Simulation summary

With hybrid DFT (HSE06), we obtain for the Si(2p3/2) photoemission peak of YIrSi (Pnma) a binding energy relative to the Fermi level of 99.03 eV.